DFT results

r²SCAN run on Sr3Al3Ge2SbO14 (P321) (remark: signs depend on the cell's orientation) finished: Pockels coefficient r11 = 1.21 pm/V, Pockels coefficient r41 = 0.20 pm/V
r²SCAN run on Cr2NiCu (P4/mmm) finished: cell volume per atom = 12.0 A^3/atom
r2SCAN shifted to the HSE06 gap run on Ba7Bi(BO3)6 (R-3) finished: n(0) = 1.92, electronic contribution to the dielectric constant = 3.69, optical constant n at 589 nm = 1.76, optical anisotropy Δn in the long-wavelength limit = 0.035
r²SCAN run on La8Ir3Pt2 (P-1) finished: avg. Bader vol. (La) = 27.3 Å^3, avg. Bader vol. (Ir) = 34.4 Å^3, avg. Bader vol. (Pt) = 38.7 Å^3
r²SCAN run on CaPd2 (P6_3/mmc) finished: real part of the dielectric function at 633 nm = -0.52, imaginary permittivity ε″ at 633 nm = 15
HSE run on zinc-blende CdTe (F-43m), interstitial H finished: transition level ε(-/+) measured from the VBM = 1.34 eV, transition level ε(-/+) measured down from the CBM = 0.17 eV
r²SCAN run on PbGe3Si (Imm2) (remark: without LO-TO splitting) finished: highest optical phonon frequency at Γ = 420 cm-1
r²SCAN run on Y2Hf2Sn2N (I4/mmm) finished: density of states at the Fermi level with spin-orbit coupling = 0.70 per eV per atom
MACE-MPA-0 (machine-learned potential) run on CrNi5 (P4/mmm) finished: minimum optical phonon frequency ω_min at the Γ point (imaginary modes negative) = 106.4 cm-1
WC run on TiMnO4 (P21/c) (remark: doubtful: it includes the strain energy of another functional's geometry) finished: formation energy from the elements = -2.59 eV/atom
GGA-PBEsol run on Ta4CoSi (P4/mcc) finished: DOS within ~0.4 eV of E_F = 0.775 states/eV per atom, arithmetic mean of the Voigt and Reuss shear moduli = 129.3 GPa, Young's modulus (Voigt–Reuss–Hill average) = 326.2 GPa, c11 = 383.3 GPa, c12 = 166.9 GPa, c13 = 134.1 GPa
r²SCAN run on ordered CoGa0.2Al0.8 (P4/mmm) finished: dω/dP of the highest-frequency phonon = 3.8 cm-1/GPa, Grüneisen parameter of the highest-frequency mode = 1.54, lowest mode Grüneisen parameter γ_i, excluding modes below 50 cm-1 = 1.4, K = 174 GPa